Computed values

PBEsol gives a (131) slab of Y2Sc4SiS5 (space group C2/m) a γ_surf of 0.73 J m-2.
MACE-MPA-0 (machine-learned potential) predicts that Sc3Pd2Au (space group P4/mmm) has an elastic stiffness constant C44 of 40.12 GPa, a VRH Poisson's ratio of 0.337, a polycrystalline P-wave velocity of 4.114 km/s, a transverse acoustic velocity v_T in polycrystalline form of 2.038 km/s and an elastic Debye temperature θ_D of 256.5 K.
r2SCAN with HSE06 band edges predicts that V on Pb's site in K2Pb(SO4)2 (space group R-3m) (remark: further charges may be stable) has a number of unpaired electrons in the +3 charge state of 0.00, a number of unpaired electrons in the +2 charge state of 1, a number of unpaired electrons in the +1 charge state of 2 and a number of unpaired electrons in the 0 charge state of 3.
r2SCAN+rVV10 gives ZrRuI6 (space group P31m) (evaluated at temperature T = 600 K) a median phonon mean free path for heat conduction of 9.6 nm, a v_median of heat-carrying phonons of 1.5 km/s and a median phonon scattering time for heat-carrying modes of 5.4 ps.
r2SCAN gives YAg6Zn6 (space group Immm) a B_0 of 100 GPa.
r2SCAN predicts that TiGaAl2 (space group I4/mmm) (remark: metallic, and in good metals electrons carry most of the heat) has an electronic heat conductivity λ_e at 300 K by the Wiedemann–Franz–Lorenz law of 74 W/m·K, a bulk-to-shear modulus ratio of 1.25, a longitudinal wave velocity of 7.24 km/s, a transverse acoustic velocity of 4.50 km/s, an average elastic wave velocity v_m of 4.96 km/s, a Debye temperature of 591 K and a lower limit of lattice thermal conductivity of 1.4 W/m·K.
r2SCAN gives Ba3Al2N4 (space group C2/c) (evaluated at temperature T = 600 K) a third- to second-order force ratio F_3/F_2 in percent at classical thermal displacements of 22, a percentage contribution of four-phonon processes to the scattering of heat-carrying phonons of 20 and a wave-like tunneling share of κ_L in percent of 41.
r2SCAN predicts that Si on Al's site next to a vacancy of Al in θ-Al2O3 (space group C2/m) (remark: the host may rearrange around Si_Al–v_Al(0); the host may rearrange around Si_Al–v_Al(-1)) has a charge-state transition level (0/-) referenced to the VBM of 0.47 eV.